- I4/mcm CuAl2(211) on R-3m KDyS2(10-14): r²SCAN+rVV10 shortest film–substrate distance 2.34 Å, interface dipole Δ 1.53 eV
- film of K₂Se₃(100) (Cmc2₁) on CrSi₂(101̄0) (P6₂22): r²SCAN+rVV10 shortest film–substrate distance 2.37 Å
- film of TaS₂(0001) (P6₃/mmc) on NbO₂(100) (I4₁/a): r²SCAN+rVV10 shortest film–substrate distance 2.87 Å, interface dipole Δ 2.46 eV
- film of NbAs(001) (I4₁md) on Ag(111) (Fm3̄m): r²SCAN+rVV10 shortest film–substrate distance 2.79 Å
- film of Ra(110) (Im3̄m) on NaI(110) (Fm3̄m): r²SCAN+rVV10 shortest film–substrate distance 3.69 Å, interface dipole Δ 0.03 eV
- Fd-3m YIr2(110) on F-43m GaP(110): r²SCAN+rVV10 shortest film–substrate distance 2.28 Å, interface dipole Δ -0.33 eV
- film of Co₂MnSi(111) (Fm3̄m) on RuAl₂(001) (Fddd): r²SCAN+rVV10 shortest film–substrate distance 2.29 Å, interface dipole Δ 0.92 eV
- film of CaTa₄O₁₁(101̄2) (P6₃22) on GaN(101̄0) (P6₃mc): r²SCAN+rVV10 shortest film–substrate distance 1.93 Å